DFT results

compound  theory  remark  result
orthorhombic Cu₃Sn(100) covered by L12 ScRh₃(111)  r²SCAN+rVV10  -  work of separation per unit area 3.60 J/m^2; minimum distance across the interface d_min 2.63 Å; Φ(ScRh₃) − Φ(Cu₃Sn) -0.41 eV
orthorhombic Ca₂Ga₂O₅(010) covered by cubic BeSe(110)  r²SCAN+rVV10  -  work of separation per unit area 1.71 J/m^2; minimum distance across the interface d_min 1.50 Å; interfacial dipole energy 1.07 eV
tetragonal SrMoO₄(001) covered by TiO₂(112) (I4₁/amd)  r²SCAN+rVV10  -  work of separation per unit area 1.31 J/m^2; minimum distance across the interface d_min 2.19 Å; interfacial dipole energy 1.43 eV
rhombohedral MgCN₂(011̄2) covered by tetragonal MnIr(101)  r²SCAN+rVV10  this method failed a lab check: work of separation  work of separation per unit area 0.81 J/m^2
trigonal La₂O₃(011̄1) covered by fcc Pt(110)  r²SCAN+rVV10  this method failed a lab check: work of separation  work of separation per unit area 1.59 J/m^2
In(101) on MgAl2O4(001) (spinel structure)  r²SCAN+rVV10  this method failed a lab check: a work of adhesion's change between two substrates  interface separation energy 0.46 J/m^2; metal–substrate work of adhesion Wa (not exceeding 2σ_metal) 0.46 J/m^2; contact angle 97 degrees
W(110)/TiO2-ended SrTiO₃(001)  r²SCAN+rVV10  this method failed a lab check: a work of adhesion's change between two substrates  interface separation energy 2.17 J/m^2; metal–substrate work of adhesion Wa (not exceeding 2σ_metal) 2.17 J/m^2; contact angle 116 degrees
monoclinic Pb₂O₃(102̄) covered by orthorhombic PbZrO₃(011)  r²SCAN+rVV10  -  work of separation per unit area 1.15 J/m^2; minimum distance across the interface d_min 2.18 Å; interfacial dipole energy 0.43 eV
hexagonal NiSb(101̄0) covered by monoclinic TaAs₂(100)  r²SCAN+rVV10  -  work of separation per unit area 1.30 J/m^2; minimum distance across the interface d_min 2.57 Å; Φ(TaAs₂) − Φ(NiSb) 0.200 eV
Cmcm CrB(010) on R-3m Bi(01-12)  r²SCAN+rVV10  -  work of separation per unit area 2.42 J/m^2; minimum distance across the interface d_min 2.72 Å; Φ(CrB) − Φ(Bi) 0.102 eV
orthorhombic ScAlN₂(010) [wurtzite (10-10)] covered by trigonal TiTe₂(0001)  r²SCAN+rVV10  this method failed a lab check: work of separation  work of separation per unit area 0.82 J/m^2
Nb(110)/HfC(001)  r²SCAN+rVV10  -  interface separation energy 3.28 J/m^2; metal–substrate work of adhesion Wa (not exceeding 2σ_metal) 3.28 J/m^2; contact angle 71.1 degrees; interface spacing 1.96 Å